First-principles data

bcc K
functional: DFT (LDA)
cell volume (2 atoms): 127.9 Å³
volume per atom: 63.95 Å³